DFT results

r²SCAN gives α-MnMoO4 a cell volume V of 678.7 Å³, a number of atoms in the cell of 48 and a volume per atom of 14.14 Å³.
MACE-MPA-0+D3(BJ) (machine-learned potential) predicts that K3LuBr6 (space group C2/m) has a cell volume V (20 atoms) of 717.0 Å³ and a volume per atom of 35.85 Å³.
PBEsol gives NaAlH4 (space group Cmcm, No. 63) a cell volume V (Z = 4) of 306.6 Å³ and a volume per atom of 12.78 Å³.
r²SCAN+rVV10 predicts that NaNiHF2 (space group P4/mmm) has a cell volume V of 52.40 Å³, a number of atoms in the cell of 5 and a volume per atom of 10.48 Å³.
LDA gives LaYTa2O8 (space group P2, No. 3) a cell volume V (Z = 1) of 150.4 Å³.
optB88-vdW predicts that SrZn2GeP (space group I4mm) has a cell volume V (10 atoms) of 216.3 Å³.
r²SCAN+U gives MnTaO3F (space group Pc, No. 7) a cell volume V of 145.4 Å³ and a number of atoms in the cell of 12.
r²SCAN+rVV10 predicts that Li2ReI6 (space group R32) has a cell volume V (hexagonal axes, 54 atoms) of 1790 Å³.
PET-OMAD-S (machine-learned potential) predicts that TaNbN2 (space group Pm, No. 6) has a cell volume V of 127.8 Å³ and a number of formula units Z of 3.
SevenNet-l3i5 (machine-learned potential) predicts that Cs2MgCrH6 (space group P-3m1) has a cell volume V of 179.4 Å³, a number of formula units Z of 1 and a volume per atom of 17.94 Å³.
rVV10 gives Pu4BiN3 (space group Pm-3m, No. 221) a cell volume V (Z = 1) of 169.5 Å³ and a volume per atom of 21.19 Å³.
HSE06 predicts that Pt4MgGa5 (space group Cm, No. 8) has a cell volume V of 331.6 Å³ and a number of atoms in the cell of 20.
r²SCAN predicts that Ba3Y2P4 (space group C2/c, No. 15) has a cell volume V (36 atoms) of 1205 Å³.
r²SCAN+rVV10 predicts that TiMn2Se6 (space group P-3m1, No. 164) has a cell volume V of 193.1 Å³ and a number of atoms in the cell of 9.
r²SCAN gives TiMoGa6 (space group P4/mmm, No. 123) a cell volume V of 120.8 Å³, a number of atoms in the cell of 8 and a volume per atom of 15.10 Å³.
PBEsol gives Cr3Al4Ga4 (space group Cm, No. 8) a cell volume V (Z = 2) of 300.8 Å³ and a volume per atom of 13.67 Å³.
r²SCAN predicts that Dy2Co5B4 (space group Fmmm, No. 69) has a cell volume V (44 atoms) of 488.8 Å³.
PET-OMat-S (machine-learned potential) gives coloradoite (HgTe) a cell volume V (8 atoms) of 296.6 Å³.
SevenNet-l3i5 (machine-learned potential) gives BaCuO6I (space group P-31c, No. 163) a cell volume V (18 atoms) of 276.5 Å³.
r²SCAN+U predicts that Ba24Co7O36(CO4) (space group P-4m2, No. 115) has a cell volume V (72 atoms) of 1222 Å³.
r²SCAN+U predicts that YCu3(OH)6Cl3 (space group P-3m1, No. 164) has a cell volume V of 221.9 Å³ and a number of atoms in the cell of 19.
PET-OMat-S (machine-learned potential) gives Fe2Ni4SeS3 (space group Cm) a cell volume V (20 atoms) of 252.7 Å³.
r²SCAN+rVV10 predicts that BaCu2 (space group Fd-3m, No. 227) has a cell volume V of 492.6 Å³ and a number of atoms in the cell of 24.
PBE gives Ta2VO6 (space group P42/mnm, No. 136) a cell volume V of 210.4 Å³ and a number of atoms in the cell of 18.
PET-MAD-S 1.6 (machine-learned potential) gives Sn2P (space group I41/amd, No. 141) a cell volume V of 282.2 Å³ and a number of formula units Z of 4.
r²SCAN gives Sr2N2F (space group C2/c, No. 15) (remark: doubtful: two programs disagree under PBEsol) a cell volume V of 356.7 Å³ and a number of atoms in the cell of 20.
PBEsol gives Ti3Ge (space group I-4) a cell volume V of 520.3 Å³, a number of formula units Z of 8 and a volume per atom of 16.26 Å³.
HSE06 gives K2TeO3 (space group P-3, No. 147) a cell volume V of 247.8 Å³ and a number of formula units Z of 2.
PET-OMat-S (machine-learned potential) predicts that Ag4CuNi4 (space group C2/m, No. 12) has a cell volume V of 251.0 Å³ and a number of atoms in the cell of 18.
PBEsol+D3(BJ) gives β-KBiS2 a cell volume V (hexagonal axes) of 310.5 Å³ and a number of formula units Z of 3.
HSE06 gives Mo4Si2CN (space group P-3m1) a cell volume V of 99.42 Å³ and a number of atoms in the cell of 8.
PBEsol gives SmPt2Zn2 (space group P4/mmm, No. 123) a cell volume V of 93.37 Å³ and a number of atoms in the cell of 5.